| Compound | Symmetry | Functional | Result |
|---|---|---|---|
| AuAg | R-3m, No. 166 | GGA-PBE | cell volume (hexagonal axes) 107.0 Å³; number of formula units Z 3 |
| Rb3ScAl2Sb3H3 | R3, No. 146 | GAM | conventional cell volume (hexagonal axes, 36 atoms) 1084 Å³; volume per atom 30.10 Å³ |
| Ta2Nb3Mn | R-3m, No. 166 | HSEsol | conventional cell volume (hexagonal axes) 302.0 Å³; number of atoms in the cell 18 |
| BaBi2 | Fd-3m | GGA-PBEsol | cell volume V 843.5 Å³; number of formula units Z 8; volume per atom 35.14 Å³ |
| CsYCdN2 | P-4m2, No. 115 | AM05 | unit cell volume 121.4 Å³; number of atoms in the cell 5; volume per atom 24.27 Å³ |
| Al2SbP | I-42d | HSE06 hybrid DFT | cell volume V 825.0 Å³; number of atoms in the cell 32; volume per atom 25.78 Å³ |
| Co5Ag3 | Cmmm, No. 65 | DFT-LDA | cell volume 197.6 Å³; number of formula units Z 2 |
| Au2HgSiTe4 | I-42m | PBE+D3 | volume of the conventional unit cell 493.4 Å³; number of formula units Z 2 |
| cubic perovskite BaBiO3 | - | LAK | volume of the conventional unit cell (Z = 1) 85.88 Å³ |
| Ca2Ni3Al9 | Cmcm, No. 63 | r2SCAN meta-GGA | unit cell volume 884.2 Å³; number of atoms in the cell 56 |
| skutterudite-type NiSb3 | - | r2SCAN meta-GGA | conventional cell volume (32 atoms) 775.4 Å³ |
| ordered MnIn0.5Al0.5 | P4/mmm, No. 123 | MACE-MPA-0 (machine-learned potential) | unit cell volume (4 atoms) 61.01 Å³; volume per atom 15.25 Å³ |
| Lu2AsO2 | I4/mmm, No. 139 | HSEsol | cell volume (Z = 2) 167.7 Å³ |
| LaLuY2O6 | Pm, No. 6 | r2SCAN meta-GGA | volume of the conventional unit cell (Z = 1) 140.5 Å³; volume per atom 14.05 Å³ |
| NaCaP | P-62m | r2SCAN meta-GGA | unit cell volume (9 atoms) 203.6 Å³ |
| RbNaCoMnSe3 | C2/m, No. 12 | r2SCAN meta-GGA | unit cell volume 754.9 Å³; number of formula units Z 4; volume per atom 26.96 Å³ |